CTiZr [#12] | PBEsol | conventional cell volume: 177.7 Å³ | number of formula units Z: 4
In4SSe3 [#156] | optB88-vdW | unit cell volume: 242.6 Å³ | number of atoms in the cell: 8
AsGaIn3N3 [#156] | HSE06 | unit cell volume: 135.9 Å³ | number of atoms in the cell: 8
CuAmO2 [P63/mmc] | r2SCAN+U | unit cell volume (Z = 2): 134.7 Å³